Simulation summary

r²SCAN+rVV10 gives BaAg₂Se₂ in Pnma, orthorhombic (remark: without LO-TO splitting) a highest Γ-point phonon frequency of 191 cm-1.
PBEsol predicts that LaSc₅O₉ in Cm, monoclinic (uniaxial [010] strain of -2.4%, laterally clamped) (remark: without LO-TO splitting) has a highest Γ-point phonon frequency of 686 cm-1.
r²SCAN gives Si₂N₂O (disilicon dinitride oxide) in Cmc2₁, orthorhombic (ε_biax = +3% in the (001) plane) (remark: without LO-TO splitting) a highest Γ-point phonon frequency of 1019 cm-1.
rVV10 predicts that Ni₂GeO₆ in C2/m, monoclinic (lattice fixed to that of Pd₂GeO₆) (remark: without LO-TO splitting) has a highest Γ-point phonon frequency of 535 cm-1.